DFT results

1. tetragonal Ba3SiO5 [I4/mcm, tetragonal]: r2SCAN+rVV10 modulus of rigidity (G) 43 GPa, modulus of elasticity in tension 111 GPa
2. tetragonal Sc2MgGa2 [P4/mbm, tetragonal]: DFT (r2SCAN) modulus of rigidity (G) 50 GPa, modulus of elasticity in tension 122 GPa
3. cubic Zr3NbC4 [Pm-3m, cubic]: DFT (r2SCAN) modulus of rigidity (G) 189 GPa, modulus of elasticity in tension 454 GPa
4. Zr3NiPd3As4 [Pm]: DFT (r2SCAN) modulus of rigidity (G) 55.3 GPa, modulus of elasticity in tension 146 GPa, Poisson's ratio (μ) 0.32, crystal density 8.08 g cm⁻³, inverse volume compressibility 134 GPa, elastic anisotropy index Aᵁ 0.24
5. tetragonal CaAuZn2Ge [I4mm, tetragonal]: DFT (r2SCAN) modulus of rigidity (G) 31.6 GPa, modulus of elasticity in tension 83.6 GPa, Poisson's ratio (μ) 0.32, crystal density 7.59 g cm⁻³, inverse volume compressibility 77.7 GPa, elastic anisotropy index Aᵁ 0.48
6. CaO2 [I4/mcm]: r2SCAN+rVV10 modulus of rigidity (G) 67 GPa, modulus of elasticity in tension 170 GPa
7. C5H10CuO6 [P21]: r2SCAN+rVV10 modulus of rigidity (G) 12.0 GPa, modulus of elasticity in tension 31.3 GPa, Poisson's ratio (μ) 0.30, crystal density 2.12 g cm⁻³, inverse volume compressibility 24.4 GPa, elastic anisotropy index Aᵁ 1.1
8. tetragonal FePd2Au [P4/mmm, tetragonal]: DFT (r2SCAN) modulus of rigidity (G) 66.4 GPa, modulus of elasticity in tension 177 GPa, Poisson's ratio (μ) 0.33, crystal density 12.8 g cm⁻³, inverse volume compressibility 176 GPa, elastic anisotropy index Aᵁ 0.74